1. ZrMnCoGe in F-43m: rev-vdW-DF2 lowest optical phonon at the zone centre (negative if imaginary) 194.6 cm⁻¹
2. Pnma SrY2O4(001) with a Pm-3m PbTiO3(110) overlayer: r²SCAN+rVV10 work of separation 1.74 J/m², shortest distance across 1.90 Å, interface dipole 0.878 eV
3. In in place of Si at the interface of CoSi(001) on Si(001), 1.35×10¹⁴ per cm²: HSE06 hybrid DFT (remark: the contact is strongly strained; the reference site may not be converged; an idealized interface; the same calculation in r2SCAN failed its lab check) segregation energy (from the interior of Si) -1.80 eV, segregation energy (from the interior of CoSi) -3.13 eV, partition energy (inside CoSi less inside Si) 1.33 eV
4. SnHgS2 in P-1, (100) surface, 3.7 Å film: SevenNet-0 (machine-learned potential) (remark: doubtful) surface energy 0.1 J/m²
5. SrAl4Sb2O12 in I4/m: r2SCAN meta-GGA energy above hull 1 meV/atom, cohesive energy 5.64 eV/atom, density 4.98 g/cm³, formation energy with spin-orbit coupling -2.722 eV/atom
6. rock salt EuO: BEEF-vdW elastic constant C33 183 GPa, elastic constant C44 53.1 GPa, elastic constant C66 53.1 GPa [lab value: C44 54.2 GPa (78 K)]
7. ordered Hg0.5Cd0.5Te in Pmn21, Va_{Cd} center, in the growth that favours it most: r²SCAN+rVV10 with HSE06 band edges formation energy with Fermi level at valence band top (charge +3) 1.79 eV, formation energy with Fermi level at valence band top (charge +2) 1.31 eV, formation energy with Fermi level at valence band top (charge 0) 1.22 eV, formation energy with Fermi level at valence band top (charge -2) 1.81 eV
8. Ta4W in R-3m: r2SCAN meta-GGA lowest optical phonon at the zone centre (negative if imaginary) 129.3 cm⁻¹